First-principles data

Task: estimate the r²SCAN+rVV10 result for Rb₂LiCaCl₅ (Cmc2₁).
Answer: nearest neighbours (Li–Cl) 2.27 Å, nearest neighbours (Ca–Cl) 2.66 Å and nearest neighbours (Rb–Cl) 3.16 Å

Task: estimate the r2SCAN result for ordered BaPd₂As₁.₅P₀.₅ (P-4m2).
Answer: nearest neighbours (Pd–As) 2.51 Å, nearest neighbours (Pd–P) 2.51 Å and nearest neighbours (Ba–As) 3.37 Å